Calculated properties

Calculations on Cd7S2Se2Te3 (C2/m) with DFT (PBEsol) (remark: without LO-TO splitting) yield a highest-frequency Γ mode without LO–TO splitting of 211 cm-1.
With optPBE-vdW, we obtain for B2Cl3I3 (P-6) (at 0.5 gigapascals) (remark: without LO-TO splitting) a highest-frequency Γ mode without LO–TO splitting of 885 cm-1.
Calculations on AlCoW2Nb4 (R-3m) with DFT (PBEsol) (remark: without LO-TO splitting) yield a highest-frequency Γ mode without LO–TO splitting of 320 cm-1.
With MACE-MPA-0+D3(BJ) (machine-learned potential), we obtain for CuSrP (F-43m) (remark: without LO-TO splitting) a highest-frequency Γ mode without LO–TO splitting of 268 cm-1.
Calculations on Sr2LaIrO6 (R-3) with r2SCAN meta-GGA (remark: without LO-TO splitting) yield a highest-frequency Γ mode without LO–TO splitting of 729 cm-1.
Calculations on InAl2NAs2 (P3m1) with PET-OMat-S (machine-learned potential) (remark: without LO-TO splitting) yield a highest-frequency Γ mode without LO–TO splitting of 665 cm-1.
With r2SCAN meta-GGA, we obtain for BaMg2Sb2 (C2/c) (remark: without LO-TO splitting) a highest-frequency Γ mode without LO–TO splitting of 289 cm-1.
Calculations on Sn2AgMgSr (I-4m2) (+1.5% [001] uniaxial strain) with r2SCAN meta-GGA (remark: without LO-TO splitting) yield a highest-frequency Γ mode without LO–TO splitting of 232 cm-1.